{"formula": "rhombohedral diindium trioxide", "case": "-1.6% (0001) biaxial strain", "xc": "DFT (PBEsol)", "electron effective mass [electron masses]": 0.16, "experimental value": "unstrained In2O3 (Ia-3): electron mass 0.3 m_e (crystalline)"}
{"formula": "orthorhombic ordered W0.5Mo0.5Ru", "sg": "Pmm2", "xc": "DFT (r2SCAN)", "magnetic moment [μB per atom]": 0.00}